Simulation summary

ordered AlSe0.25S0.75 [Cm, monoclinic]
functional: r2SCAN+D3(BJ)
mean Al-site bond distance (CN = 4): 2.401 Å